GGA-PBEsol gives SnZnS2 [P4/mmm, tetragonal] a unit-cell volume of 73.27 Å³ and a number of atoms in the cell of 4.
r²SCAN gives Zr4NiGaN2 [P-6m2] a unit-cell volume of 123.8 Å³ and a number of atoms in the cell of 8.
r²SCAN gives InGa2As2Sb [Cm, monoclinic] a unit-cell volume (Z = 2) of 318.5 Å³.
GGA-PBEsol gives Ba2Sr4TiO8 [I4/mmm, tetragonal] a unit cell volume (Z = 2) of 529.9 Å³.
HISS+SOC gives Cd3Hg2Se4Te [R3m, rhombohedral] a unit cell volume (hexagonal axes) of 888.9 Å³ and a number of atoms in the cell of 30.
rigid-ion Morse (force field) gives cubic spinel zinc germanate [Fd-3m, cubic] a cell volume V of 562.4 Å³ and a number of formula units Z of 8.
rigid-ion Morse (force field) gives MgZnGe4O10 [Amm2, orthorhombic] a volume of the conventional unit cell of 342.4 Å³, a number of formula units Z of 2 and a volume per atom of 10.70 Å³.
r2SCAN+U predicts that CuCo4O5 [C2/m, monoclinic] has a cell volume V of 194.0 Å³ and a number of formula units Z of 2.